Computed values

When cubic RuYKH₆ (F4̄3m) is calculated with MACE-MPA-0 (machine-learned potential) (remark: without LO-TO splitting), the highest Γ-point phonon frequency is 1748 1/cm. When V2Ga5 on 4H-SiC(0001) is calculated with r²SCAN with HSE06 band edges (remark: this method failed its lab check), the Ec − EF at the interface is 1.35 eV and the EF − Ev at the interface is 1.78 eV.